Simulation summary

According to r2SCAN on a learned potential's paths, interstitial Ca (Ca_{i}) diffusion in hexagonal SnHgCa in P6_3mc, hexagonal (path: the easiest that leads in all three directions) has an energy barrier for 3D migration of 2.75 eV.